Computed values

Y6SiS4 (space group Cmcm) by r²SCAN => net magnetic moment 0.73 μB per formula unit
Rb2KWO3F3 (space group No. 42) by r²SCAN => net magnetic moment 0.00 μB per formula unit
MgBeGe2P4 (space group I-4) by HSE => total spin moment 0.00 μB/formula unit
SiOI2 (space group No. 36) by r²SCAN+rVV10 => magnetic moment per formula unit 0.00 μB
Rb2CaSn3O8 (space group R-3m) by r²SCAN => total spin moment per formula unit 0.00 μB
(NS2F4)(BrF2) (space group No. 1) by rev-vdW-DF2 => magnetic moment 0.00 μB/formula unit
K2NiF4-type Sr2CrO4 by GGA-PBE (remark: other calculations of this phase find no net moment) => total magnetic moment per formula unit 2.00 μB
SrGa2 (space group No. 191) by r²SCAN => net magnetic moment 0.00 μB per formula unit